Rb3Ag2PdF9 (P-3m1) by HSE06 => largest magnitude of the magnetisation integrated over one Pd-centred atomic sphere 0.73 μB, largest magnitude of the magnetisation integrated over one Ag-centred atomic sphere 0.30 μB
C<sub>11</sub>H<sub>5</sub>N<sub>3</sub>O<sub>4</sub> (P-1) by r2SCAN+rVV10 => average QTAIM atomic volume of C 9.3 Å3, average QTAIM atomic volume of H 5.5 Å3, average QTAIM atomic volume of O 14.6 Å3, average QTAIM atomic volume of N 17.2 Å3
Li2ScAsSe4 (P2/m) by r²SCAN => mean atoms-in-molecules (AIM) charge on Li 0.90 e, mean atoms-in-molecules (AIM) charge on Sc 1.80 e, mean atoms-in-molecules (AIM) charge on As 0.73 e, mean atoms-in-molecules (AIM) charge on Se -1.08 e
AlLa<sub>3</sub>S<sub>6</sub> (Cmc2<sub>1</sub>), free holes by HSE06+SOC => maximum S²σ/τ at 300 K 8.4 ×10¹⁰ W/(m K² s), maximum S²σ/τ at 600 K 15 ×10¹⁰ W/(m K² s), maximum S²σ/τ at 900 K 20 ×10¹⁰ W/(m K² s)
CuAlS<sub>2</sub>(101) [I-42d] deposited on LaLuO<sub>3</sub>(100) [Pnma] by r2SCAN+rVV10 => work of separation per unit area 1.56 J/m², shortest distance across the interface 1.74 angstrom, interface dipole potential step ΔV 2.31 eV
CuGa<sub>2</sub>PSSe (C222<sub>1</sub>) by LDA (remark: doubtful: it includes the strain energy of another functional's geometry) => formation energy from the elements -0.49 eV atom⁻¹
bixbyite In2O3 (Ia-3), Al on In's site, site 8a at 0 0 0 by r2SCAN with HSE06 band edges => free-to-bound emission linewidth at 300 K (electron capture in charge state +1) 0.55 eV
CdHgS<sub>3</sub>SeZn<sub>2</sub> (Amm2) by PET-OMat-S (machine-learned potential) => lowest q = 0 optical phonon frequency ν<sub>opt</sub> (minus sign if imaginary) 31.76 1/cm
VN(100) [Fm-3m] deposited on AuZn(100) [Pm-3m] by r2SCAN+rVV10 => work of separation per unit area 1.39 J/m², shortest distance across the interface 2.15 angstrom, contact potential difference Φ(VN) − Φ(AuZn) -0.33 eV
beta-chromium(III) phosphate (Cmcm), ferromagnetic by HSE06 => net magnetization 0.50 μ_B/atom
zinc-blende cadmium telluride (F-43m), point defect Ni<sub>Cd</sub>, 1 out of 16 by PBEsol (remark: doubtful: the cell isn't fully relaxed) => net spin magnetic moment per cell 0.248 μB, largest local spin magnetic moment μ<sub>spin</sub> 0.145 μB
AlBS<sub>3</sub> (Cmc2<sub>1</sub>), at 300 kelvin by r2SCAN+rVV10 => frequency ω at which the normalized cumulative κ<sub>L</sub> of 100 nm grains reaches 50% 119 1/cm, frequency ω at which the normalized cumulative κ<sub>L</sub> of 100 nm grains reaches 90% 258 1/cm
F<sub>5</sub>KNaY (C2/c) by r²SCAN => formation energy relative to the convex hull 92 meV/atom, cohesive energy (E<sub>coh</sub>) 4.97 eV atom⁻¹, ρ<sub>calc</sub> 2.78 g cm⁻³
Nb<sub>2</sub>B<sub>3</sub>(010) [Cmcm] deposited on CuSbS<sub>2</sub>(001) [Pnma] by r2SCAN+rVV10 => shortest distance across the interface 2.40 angstrom, interface dipole potential step ΔV 0.03 eV
Ba<sub>2</sub>Cu<sub>2</sub>F<sub>2</sub>SSe (P4mm) by r²SCAN => energy separation between the two highest valence bands 0.00 eV
sodium hexahydroxostannate (Na<sub>2</sub>Sn(OH)<sub>6</sub>) (R-3) by r2SCAN+rVV10 => 5s-projected electron count per Sn site in the occupied bands 0.7, tin 5s band centre (filled states only, valence band top at zero) -6.29 eV, 5p-projected electron count per Sn site in the occupied bands 1.0, tin 5p band centre (filled states only, valence band top at zero) -3.77 eV, 2p-projected electron count per O site in the occupied bands 5.1, oxygen 2p band centre (filled states only, valence band top at zero) -2.10 eV
rock-salt nickel(II) oxide by r2SCAN+D4 => formation energy from the elements -1.20 eV atom⁻¹ [experimental value: formation enthalpy = -1.2663 eV/atom (298 K)]
FeNi<sub>2</sub>O<sub>4</sub> (110) (Fd-3m), terminated by a half-occupied layer of O, with a half-occupied layer of Ni, a half-occupied layer of O and NiFeO<sub>2</sub> beneath by r²SCAN => specific surface energy 1.66 J/m²
AsAuGe (C2), point defect H<sub>i</sub>, in the growth limit that most favours this defect by r2SCAN with HSE06 band edges => midgap formation energy 1.51 eV
GeScV (I4/mmm) by r²SCAN => scandium 3d density of states at the Fermi energy per eV per scandium atom 0.57, vanadium 3d density of states at the Fermi energy per eV per vanadium atom 0.50, germanium 4s density of states at the Fermi energy per eV per germanium atom 0.002, germanium 4p density of states at the Fermi energy per eV per germanium atom 0.22
Ca<sub>6</sub>Cu<sub>2</sub>Ga (Immm) by r²SCAN => DOS at E<sub>F</sub> 0.66 per eV per atom
InO<sub>6</sub>Pt<sub>3</sub> (Cmmm) by r²SCAN => platinum 5d density of states at the Fermi energy per eV per platinum atom 0.50, indium 5s density of states at the Fermi energy per eV per indium atom 0.007, indium 5p density of states at the Fermi energy per eV per indium atom 0.030, oxygen 2p density of states at the Fermi energy per eV per oxygen atom 0.15
CS<sub>2</sub>Ti<sub>6</sub> (C2/m) by r²SCAN => DOS at E<sub>F</sub> 0.62 per eV per atom
R-3m Bi2Te3(0001) on R-3 ZnTiO3(0001) by r2SCAN+rVV10 => work of separation per unit area 0.41 J/m², shortest distance across the interface 2.93 angstrom, interface dipole potential step ΔV -0.61 eV
titanium(IV) sulfide (TiS<sub>2</sub>) (P4<sub>2</sub>/mnm) by optB86b-vdW => lowest q = 0 optical phonon frequency ν<sub>opt</sub> (minus sign if imaginary) 39.19 1/cm
Br<sub>2</sub>I<sub>4</sub>MgTh (C2/m) by rVV10 => formation energy from the elements -1.62 eV atom⁻¹
strontium hafnium sulfide (SrHfS<sub>3</sub>) (Pnma) by HSE06+D3 => mean atomic volume 21.5 Å^3/atom
ScRhAu4 (C2/m) by r²SCAN => plasma frequency 4.05 eV, √⟨v_F²⟩ 4.45 ×10⁵ m/s, figure of merit ρ<sub>0λ</sub> 14.9 ×10⁻¹⁶ Ω m², min. plasma freq. 3.88 eV, ħω_p (max) 4.31 eV, product of bulk resistivity and mean free path (ρ<sub>0λ</sub>) along the optimal axis 12.7 ×10⁻¹⁶ Ω m²
Br<sub>5</sub>CsHg<sub>2</sub> (P2<sub>1</sub>/m) by r2SCAN+rVV10 => pressure derivative of the band gap -61.7 meV/GPa, calculated derivative of the band gap with respect to ln V 0.98 eV, calculated a<sub>V</sub> (lowest direct gap) 0.67 eV, inverse volume compressibility 15.9 GPa
Y3ZrIn4 (P4/mmm) by r²SCAN => logarithmic derivative of the magnetic moment with respect to volume 0.74, inverse volume compressibility 67.0 GPa
C<sub>17</sub>H<sub>18</sub>O<sub>3</sub>S (P-1) by r2SCAN+rVV10 => formation energy from the elements -0.13 eV atom⁻¹
CaPtGe (P21/c) by r²SCAN => 5d-projected electron count per Pt site in the occupied bands 9.2, centroid of the occupied Pt 5d PDOS (E<sub>F</sub> = 0) -3.75 eV, 4s-projected electron count per Ge site in the occupied bands 1.6, centroid of the occupied Ge 4s PDOS (E<sub>F</sub> = 0) -9.12 eV, 4p-projected electron count per Ge site in the occupied bands 3.3, centroid of the occupied Ge 4p PDOS (E<sub>F</sub> = 0) -3.44 eV